{"compound": "SnTaHf", "space_group": "I4/mmm", "method": "DFT (r2SCAN)", "distance to the convex hull [meV atom⁻¹]": 11, "cohesive energy of the solid [eV atom⁻¹]": 6.15, "DOS(E_F) [per eV per atom]": 0.43, "Sommerfeld parameter γ from the bare DOS at E_F [mJ/(mol K²)]": 3.00, "crystal density [g/cc]": 12.73, "ΔH_f (incl. SOC) [eV atom⁻¹]": -0.292}
{"compound": "ZnAu3La2Ge4", "space_group": "P-4m2", "method": "DFT (r2SCAN)", "distance to the convex hull [meV atom⁻¹]": 9, "cohesive energy of the solid [eV atom⁻¹]": 4.14, "DOS(E_F) [per eV per atom]": 0.29, "Sommerfeld parameter γ from the bare DOS at E_F [mJ/(mol K²)]": 6.7, "crystal density [g/cc]": 9.79, "ΔH_f (incl. SOC) [eV atom⁻¹]": -0.648}
{"compound": "FeMoV2", "space_group": "Fm-3m", "method": "DFT (r2SCAN)", "distance to the convex hull [meV atom⁻¹]": 32, "cohesive energy of the solid [eV atom⁻¹]": 5.00, "DOS(E_F) [per eV per atom]": 0.49, "Sommerfeld parameter γ from the bare DOS at E_F [mJ/(mol K²)]": 4.60, "crystal density [g/cc]": 7.82}
{"compound": "HfInBa2O6", "space_group": "Fm-3m", "method": "DFT (r2SCAN)", "distance to the convex hull [meV atom⁻¹]": 67, "cohesive energy of the solid [eV atom⁻¹]": 5.82, "DOS(E_F) [per eV per atom]": 0.55, "Sommerfeld parameter γ from the bare DOS at E_F [mJ/(mol K²)]": 13.1, "crystal density [g/cc]": 7.38, "ΔH_f (incl. SOC) [eV atom⁻¹]": -2.832}
{"compound": "NiPtBi", "space_group": "P-3m1", "method": "r2SCAN+rVV10", "distance to the convex hull [meV atom⁻¹]": 109, "cohesive energy of the solid [eV atom⁻¹]": 4.61, "DOS(E_F) [per eV per atom]": 0.62, "Sommerfeld parameter γ from the bare DOS at E_F [mJ/(mol K²)]": 4.38, "crystal density [g/cc]": 13.1, "ΔH_f (incl. SOC) [eV atom⁻¹]": -0.034}
{"compound": "CuPt6Rh2", "space_group": "C2/m", "method": "DFT (r2SCAN)", "distance to the convex hull [meV atom⁻¹]": 31, "cohesive energy of the solid [eV atom⁻¹]": 5.48, "DOS(E_F) [per eV per atom]": 1.15, "Sommerfeld parameter γ from the bare DOS at E_F [mJ/(mol K²)]": 24.48, "crystal density [g/cc]": 18.15, "ΔH_f (incl. SOC) [eV atom⁻¹]": -0.046}
{"compound": "Ni2La2SbP", "space_group": "P-6m2", "method": "DFT (r2SCAN)", "distance to the convex hull [meV atom⁻¹]": 77, "cohesive energy of the solid [eV atom⁻¹]": 4.92, "DOS(E_F) [per eV per atom]": 0.45, "Sommerfeld parameter γ from the bare DOS at E_F [mJ/(mol K²)]": 6.42, "crystal density [g/cc]": 7.01, "ΔH_f (incl. SOC) [eV atom⁻¹]": -1.073}
{"compound": "In7Mg3Ca", "space_group": "Cmcm", "method": "DFT (r2SCAN)", "distance to the convex hull [meV atom⁻¹]": 84, "cohesive energy of the solid [eV atom⁻¹]": 2.34, "DOS(E_F) [per eV per atom]": 0.36, "Sommerfeld parameter γ from the bare DOS at E_F [mJ/(mol K²)]": 9.2, "crystal density [g/cc]": 5.55}
{"compound": "CoPd4Ag", "space_group": "P4/mmm", "method": "DFT (r2SCAN)", "distance to the convex hull [meV atom⁻¹]": 13, "cohesive energy of the solid [eV atom⁻¹]": 4.03, "DOS(E_F) [per eV per atom]": 0.76, "Sommerfeld parameter γ from the bare DOS at E_F [mJ/(mol K²)]": 10.68, "crystal density [g/cc]": 11.13}
{"compound": "Zn6CuTi", "space_group": "P4/mmm", "method": "DFT (r2SCAN)", "distance to the convex hull [meV atom⁻¹]": 33, "cohesive energy of the solid [eV atom⁻¹]": 2.31, "DOS(E_F) [per eV per atom]": 0.31, "Sommerfeld parameter γ from the bare DOS at E_F [mJ/(mol K²)]": 5.92, "crystal density [g/cc]": 7.53}
{"compound": "Ir3RuLa2P4", "space_group": "P-4m2", "method": "DFT (r2SCAN)", "distance to the convex hull [meV atom⁻¹]": 0.0, "cohesive energy of the solid [eV atom⁻¹]": 6.07, "DOS(E_F) [per eV per atom]": 0.39, "Sommerfeld parameter γ from the bare DOS at E_F [mJ/(mol K²)]": 9.2, "crystal density [g/cc]": 10.55, "ΔH_f (incl. SOC) [eV atom⁻¹]": -1.152}
{"compound": "Ga2CaGe", "space_group": "Pnma", "method": "DFT (r2SCAN)", "distance to the convex hull [meV atom⁻¹]": 103, "cohesive energy of the solid [eV atom⁻¹]": 3.30, "DOS(E_F) [per eV per atom]": 0.22, "Sommerfeld parameter γ from the bare DOS at E_F [mJ/(mol K²)]": 2.08, "crystal density [g/cc]": 4.93}
{"compound": "Al3NiCa2", "space_group": "P6_3/mmc", "method": "DFT (r2SCAN)", "distance to the convex hull [meV atom⁻¹]": 36, "cohesive energy of the solid [eV atom⁻¹]": 3.66, "DOS(E_F) [per eV per atom]": 0.45, "Sommerfeld parameter γ from the bare DOS at E_F [mJ/(mol K²)]": 6.30, "crystal density [g/cc]": 3.14}
{"compound": "ZnPt6La2P", "space_group": "Pmmn", "method": "DFT (r2SCAN)", "distance to the convex hull [meV atom⁻¹]": 68, "cohesive energy of the solid [eV atom⁻¹]": 5.69, "DOS(E_F) [per eV per atom]": 0.53, "Sommerfeld parameter γ from the bare DOS at E_F [mJ/(mol K²)]": 12.4, "crystal density [g/cc]": 13, "ΔH_f (incl. SOC) [eV atom⁻¹]": -0.970}
{"compound": "Al4FeY", "space_group": "P2_1/m", "method": "DFT (r2SCAN)", "distance to the convex hull [meV atom⁻¹]": 98, "cohesive energy of the solid [eV atom⁻¹]": 4.20, "DOS(E_F) [per eV per atom]": 0.33, "Sommerfeld parameter γ from the bare DOS at E_F [mJ/(mol K²)]": 4.62, "crystal density [g/cc]": 4.02}
{"compound": "Pt2Ru3V4", "space_group": "C2/m", "method": "DFT (r2SCAN)", "distance to the convex hull [meV atom⁻¹]": 137, "cohesive energy of the solid [eV atom⁻¹]": 5.77, "DOS(E_F) [per eV per atom]": 0.74, "Sommerfeld parameter γ from the bare DOS at E_F [mJ/(mol K²)]": 15.75, "crystal density [g/cc]": 11.95, "ΔH_f (incl. SOC) [eV atom⁻¹]": -0.331}
{"compound": "Ba2Pd3AuSn4", "space_group": "P-4m2", "method": "DFT (r2SCAN)", "distance to the convex hull [meV atom⁻¹]": 7, "cohesive energy of the solid [eV atom⁻¹]": 4.00, "DOS(E_F) [per eV per atom]": 0.50, "Sommerfeld parameter γ from the bare DOS at E_F [mJ/(mol K²)]": 11.7, "crystal density [g/cc]": 8.45, "ΔH_f (incl. SOC) [eV atom⁻¹]": -0.719}
{"compound": "CoEuLaH6", "space_group": "F-43m", "method": "DFT (r2SCAN)", "distance to the convex hull [meV atom⁻¹]": 7, "cohesive energy of the solid [eV atom⁻¹]": 3.36, "DOS(E_F) [per eV per atom]": 0.016, "Sommerfeld parameter γ from the bare DOS at E_F [mJ/(mol K²)]": 0.36, "crystal density [g/cc]": 6.10}
{"compound": "V2TeSe3", "space_group": "P-6m2", "method": "r2SCAN+rVV10", "distance to the convex hull [meV atom⁻¹]": 126, "cohesive energy of the solid [eV atom⁻¹]": 4.13, "DOS(E_F) [per eV per atom]": 0.11, "Sommerfeld parameter γ from the bare DOS at E_F [mJ/(mol K²)]": 1.56, "crystal density [g/cc]": 5.90, "ΔH_f (incl. SOC) [eV atom⁻¹]": -0.715}
{"compound": "PdRhSr6", "space_group": "Amm2", "method": "r2SCAN+rVV10", "distance to the convex hull [meV atom⁻¹]": 17, "cohesive energy of the solid [eV atom⁻¹]": 2.98, "DOS(E_F) [per eV per atom]": 0.57, "Sommerfeld parameter γ from the bare DOS at E_F [mJ/(mol K²)]": 10.80, "crystal density [g/cc]": 4.06}
{"compound": "Ni6CrMg", "space_group": "P4/mmm", "method": "DFT (r2SCAN)", "distance to the convex hull [meV atom⁻¹]": 48, "cohesive energy of the solid [eV atom⁻¹]": 4.15, "DOS(E_F) [per eV per atom]": 0.96, "Sommerfeld parameter γ from the bare DOS at E_F [mJ/(mol K²)]": 18.16, "crystal density [g/cc]": 7.89}
{"compound": "Pb2AuNpO8", "space_group": "C2/m", "method": "DFT (r2SCAN)", "distance to the convex hull [meV atom⁻¹]": 85, "cohesive energy of the solid [eV atom⁻¹]": 4.48, "DOS(E_F) [per eV per atom]": 0.16, "Sommerfeld parameter γ from the bare DOS at E_F [mJ/(mol K²)]": 4.6, "crystal density [g/cc]": 9.23, "ΔH_f (incl. SOC) [eV atom⁻¹]": -1.445}
{"compound": "In3ZnRh4", "space_group": "P4/mmm", "method": "DFT (r2SCAN)", "distance to the convex hull [meV atom⁻¹]": 0.0, "cohesive energy of the solid [eV atom⁻¹]": 4.32, "DOS(E_F) [per eV per atom]": 0.21, "Sommerfeld parameter γ from the bare DOS at E_F [mJ/(mol K²)]": 4.00, "crystal density [g/cc]": 10.9}
{"compound": "Y6C2Se3S", "space_group": "C2/m", "method": "DFT (r2SCAN)", "distance to the convex hull [meV atom⁻¹]": 0.0, "cohesive energy of the solid [eV atom⁻¹]": 5.91, "DOS(E_F) [per eV per atom]": 0.33, "Sommerfeld parameter γ from the bare DOS at E_F [mJ/(mol K²)]": 9.2, "crystal density [g/cc]": 5.44}